Computed values

Rh(111)/scheelite-structured CaWO₄(001) was studied in r2SCAN+rVV10 with HSE06 band edges, where its electron barrier equals 1.66 eV.
Within DFT-HSE06, Al impurity on a mixed (Ge,Si) site at the interface between C49-TiSi₂(010) and Si₀.₅Ge₀.₅(001) (1.62×10¹⁴ per cm²) (remark: a nearly equal site gives another shift; an idealized interface; the same calculation in r2SCAN failed its lab check) is found to have an electron barrier of 0.82 eV and a hole barrier of 0.11 eV.
Within r2SCAN+rVV10 with HSE06 band edges, the W(100)–ML TiS₃ interface (remark: the sheet didn't stay whole; this method failed a lab check: a barrier's change between two contacts, against spectra) is found to have an electron barrier of 0.061 eV and a hole barrier of 1.054 eV.
the Nb(110)/ZnSnO₃(112̄0) interface was studied in r2SCAN+rVV10 with HSE06 band edges (remark: this method failed a lab check: a barrier's change between two metals on one substrate), where its electron barrier equals -0.32 eV and its hole barrier equals 3.46 eV.
P6/mmm ThNi2(10-11) on Fm-3m RbH(100) was studied in r2SCAN+rVV10 with HSE06 band edges (remark: this method failed a lab check: a barrier's change between two metals on one substrate), where its electron barrier equals 0.49 eV and its hole barrier equals 3.41 eV.
the Ni₃B(001)/triclinic HfZrO₄(101) [baddeleyite (-101)] interface was studied in r2SCAN+rVV10 with HSE06 band edges (remark: this method failed a lab check: a barrier's change between two metals on one substrate), where its electron barrier equals 1.56 eV and its hole barrier equals 3.81 eV.
Within r2SCAN+rVV10 with HSE06 band edges, the AuSn₄(001)/PbTi₃O₇(001) interface (remark: this method failed a lab check: a barrier's change between two metals on one substrate) is found to have an electron barrier of 0.521 eV and a hole barrier of 2.77 eV.
Bi on AlAs(001) was studied in r2SCAN with HSE06 band edges (remark: this method failed a lab check: a barrier's change between two contacts on one III–V crystal; this method failed a lab check: a barrier's change between two nitrides or other such compounds on Si or Ge), where its electron barrier equals 0.53 eV and its hole barrier equals 1.46 eV.